Calculated properties

With HSEsol, we obtain for AsC2GeMn4 [P-6m2, no. 187] (remark: doubtful) a cell volume V (8 atoms) of 96.63 Å³.